Computed values

Co8 Se18 Ta1 (R-3m)
functional: r2SCAN+rVV10
magnetic moment: 0.00 μB per formula unit

β-ErH2 (Fm-3m)
functional: WC
remark: doubtful: the run may have ended in a false, metastable or unconverged electronic or spin state; other calculations of this phase find no net moment
magnetic moment: 2.45 μB per formula unit

Cs1 K1 O4 Ru1 (P-3m1)
functional: r²SCAN
magnetic moment: 0.00 μB per formula unit

O12 Pr2 W3 (C2/c)
functional: r²SCAN
remark: 4f moments left out
magnetic moment: 0.00 μB per formula unit